GGA-PBEsol run on L12 FeNi3 [Pm-3m] finished: EPC constant λ for minority-spin electrons = 0.24, minority-spin transport electron-phonon coupling constant = 0.30
r²SCAN run on GdPaO4 [Pmmn] finished: net magnetization = 0.00 μB/atom
PBE0 run on C30H12S4 [P-1] finished: calculated smallest direct gap = 2.103 eV
r²SCAN run on La3NiC4 [C2/m] finished: Re(ε) at 633 nm = -4.5, imaginary part of the dielectric constant at a wavelength of 633 nm = 9.7